Calculated properties

As2 Ba2 Mn1 O2 Zn2 (I4/mmm) | TM (remark: other calculations of this phase find no net moment) | magnetic moment 4.84 μB/formula unit